Calculated properties

[PBE] CaTiAsBr (space group Pmm2) (remark: another spin order may be lower): total magnetic moment per formula unit = 1.87 μB
[r²SCAN] Sc6Co5Ga (space group Immm): total magnetic moment per formula unit = 2.93 μB
[r²SCAN] Ti5AuSn3 (space group Ima2): total magnetic moment per formula unit = 0.33 μB
[r²SCAN] AuGeP (space group R3m): total magnetic moment per formula unit = 0.00 μB
[r2SCAN+rVV10] RuWO6 (space group C2/m): total magnetic moment per formula unit = 0.00 μB
[PBEsol] Ta5SiC4 (space group P63/mmc): total magnetic moment per formula unit = 0.00 μB
[PBE] TlLuS2 (space group R-3m): total magnetic moment per formula unit = 0.00 μB
[r²SCAN] ThTeSe (space group P213): total magnetic moment per formula unit = 0.00 μB
[r²SCAN] Li2VHO2 (space group P-3m1): total magnetic moment per formula unit = 0.00 μB
[r2SCAN+rVV10] La3SiBr2 (space group I4/mmm): total magnetic moment per formula unit = 0.00 μB
[HSE06] Fe3Pd4Ni (space group I4/mmm) (remark: another spin order may be lower): total magnetic moment per formula unit = 12.08 μB
[WC] Mn5FeCo4 (space group P4/mmm): total magnetic moment per formula unit = 18.85 μB
[r2SCAN+U] CrP3O9 (space group P21/c): total magnetic moment per formula unit = 0.00 μB
[r²SCAN] Hf3PbN (space group Cmcm): total magnetic moment per formula unit = 0.00 μB
[r²SCAN] BaCu2Ga (space group R-3m): total magnetic moment per formula unit = 0.00 μB
[r²SCAN] ZrNbFe4 (space group F-43m): total magnetic moment per formula unit = 7.59 μB
[r2SCAN+rVV10] BiTi2O6 (space group P21212): total magnetic moment per formula unit = 0.00 μB
[r2SCAN+U] Pu(PO4)F (space group Pnma): total magnetic moment per formula unit = 4.00 μB
[r²SCAN] PdPt2Bi2 (space group R-3m): total magnetic moment per formula unit = 0.00 μB
[r²SCAN] Ta2NbN3 (space group Cmcm): total magnetic moment per formula unit = 0.00 μB
[r2SCAN+rVV10] AlTe (space group P21/c): total magnetic moment per formula unit = 0.00 μB
[r²SCAN] HoMo6Se8 (space group R-3) (remark: 4f moments left out): total magnetic moment per formula unit = 0.00 μB
[r2SCAN+rVV10] RbLa4Sb2AsTe2 (space group R3m): total magnetic moment per formula unit = 0.00 μB
[r²SCAN] RbMn4O8 (space group Cm): total magnetic moment per formula unit = 1.00 μB